Q: What does r²SCAN give for BaYSnP3 (Cmcm)?
A: The conventional cell volume is 655.0 Å³, the number of atoms in the cell is 24 and the volume per atom is 27.29 Å³.